Crystal & Symmetry & Functional & Lowest optical phonon at the zone centre (negative if imaginary) [cm⁻¹] \\
\hline
W$_4$Se$_5$Te$_3$ & No. 156 & r²SCAN+rVV10 & 14.42 \\
Ag3Al5 & Pmmm & DFT (PBEsol) & 47.86 \\